AMSET without the carriers' screening of phonons (r2SCAN's bands fitted to HSE06's, with spin-orbit coupling) predicts that TlIn$_{5}$S$_{6}$ (thallium indium sulfide) (P2$_{1}$/m) has a hole mobility at 600 K (AMSET) of 12 cm2/V·s, a peak thermoelectric power factor (PF) for holes calculated with AMSET at 600 K of 2.6 μW/(cm K²), a S (AMSET, p = 10¹⁹ cm⁻³, T = 600 K) of 305 μV K⁻¹, a maximum p-type thermoelectric figure of merit at 600 K (assumed κ$_{L}$) of 0.15, a hole mobility μ$_{h}$ at 600 K along the second-highest-mobility axis (AMSET) of 15 cm2/V·s and a 1/τ$_{POP}$ (holes, pure crystal, 600 K) of 272.7 per ps.
AMSET without the carriers' screening of phonons (r2SCAN's bands fitted to HSE06's, with spin-orbit coupling) gives ordered CdSb$_{0.5}$As$_{0.5}$ (P2$_{1}$/c) (temperature: 600, bands: hse06, carriers: holes, doping: 19) a hole mobility at 600 K (AMSET) of 78 cm2/V·s, a hole mobility μ$_{h}$ at 600 K along the second-highest-mobility axis (AMSET) of 83 cm2/V·s, a polar optical phonon (POP) fraction of intrinsic hole scattering at 600 K of 96 %, a 1/τ$_{POP}$ (holes, pure crystal, 600 K) of 61.1 per ps, a μ$_{p}$ from AMSET at 600 K and 10¹⁹ holes/cm³ of 72 cm2/V·s and an AMSET electrical conductivity at 600 K for a hole concentration of 10¹⁹ cm⁻³ of 116 S/cm.